First-principles data

formula & symmetry & theory & remark & result \\
\hline
Mn2PdNi6 & C2/m & MS1 & another spin order may be lower & net magnetic moment per f.u. 12.13 Bohr magnetons \\
Ti$_2$Ta$_5$ & C2/m & DFT-r2SCAN & - & net magnetic moment 0.00 μB/formula unit \\
Mn$_2$PBr & R$\bar{3}$m & DFT-r2SCAN & not the ground state & total spin moment 6.34 μB/formula unit \\
SnHgCu₂Te₄ & I4̄, #82 & r2SCAN+rVV10 & - & magnetic moment 0.00 μB per formula unit \\
PbRe2O6 & P-31m & DFT (LDA) & another spin order may be lower & total spin moment 1.45 μB/formula unit \\
Mg$_2$AlO$_2$(BO$_3$) & Pbam & DFT-r2SCAN & - & total spin moment 0.00 μB/formula unit \\
Ti$_4$VN$_5$ & C2/m & DFT-r2SCAN & - & magnetic moment 0.00 μB/formula unit \\
FeAg3 & Pm-3m & DFT-PBE & not the ground state & M$_{tot}$ 2.94 μB per formula unit \\
MgAg$_2$SiPo$_4$ & I$\bar{4}$ & DFT-r2SCAN & - & net moment 0.00 μB/formula unit \\
Mg$_3$Zr$_5$Ni$_2$Cd$_2$ & F$\bar{4}$3m & DFT-r2SCAN & - & total spin moment per formula unit 0.00 μB \\
Th₃₁Ba & Pm3̄m, #221 & DFT-PBEsol & - & magnetic moment per formula unit 0.00 μB \\
Bi$_3$AsTe$_6$ & R3m & DFT-HSE06 & - & magnetic moment 0.00 μB per formula unit \\
Zr$_2$SnO$_5$ & P2$_1$/m & r2SCAN+rVV10 & - & total spin moment per formula unit 0.00 μB \\
PbRuO$_3$ & Pm$\bar{3}$m & DFT-HSE06 & another spin order may be lower & magnetic moment 1.99 μB per formula unit \\
Co$_4$Pt & P6$_3$/mmc & DFT-r2SCAN & - & total spin moment per formula unit 7.8 μB \\
Ca$_4$Pd$_5$P$_5$ & Cmcm & r2SCAN+rVV10 & - & net magnetic moment 0.00 μB per formula unit \\
cubic Laves phase GdAl$_2$ & - & revPBE & - & net magnetic moment 7.40 μB per formula unit \\
Ba$_2$ScFeO$_6$ & Fm$\bar{3}$m & LDA (VWN)+U & not the ground state & net moment 3.0 μB/formula unit \\
Fe$_3$Co$_2$Pd & Cmmm & rSCAN & another spin order may be lower & net magnetic moment per f.u. 13.16 Bohr magnetons \\
lanthanum nickel manganite & P$\bar{1}$ & r2SCAN+U & - & net moment per formula unit 1.67 μB \\
La$_2$TeI$_2$ & R$\bar{3}$m & optB86b-vdW & - & total magnetic moment 0.00 μB per formula unit \\
lead metasilicate & R$\bar{3}$ & DFT-r2SCAN & - & total spin moment 0.00 μB/formula unit \\
Ti$_2$Ta$_2$Hg$_2$C$_3$ & P$\bar{3}$m1 & r2SCAN+rVV10 & - & net magnetic moment 0.00 μB per formula unit \\
SrNi$_2$GeAs & I4mm & DFT-r2SCAN & - & total spin moment 0.00 μB per formula unit \\